Simulation summary

LDA predicts that rhombohedral ordered Mg0.4Cd0.2Hg0.4Te (space group R3m, No. 160) has a cell volume (hexagonal axes, 30 atoms) of 992.0 Å³ and a volume per atom of 33.07 Å³.

PBEsol gives orthorhombic HNiO2 (space group Cmcm, No. 63) a cell volume of 123.1 Å³ and a number of atoms in the cell of 16.

SCAN+rVV10 predicts that delafossite YCuO2 (space group R-3m, No. 166) has a cell volume (hexagonal axes) of 182.3 Å³, a number of atoms in the cell of 12 and a volume per atom of 15.19 Å³.

HISS gives NbRh5 (space group Cmmm) a unit-cell volume (Z = 2) of 167.0 Å³.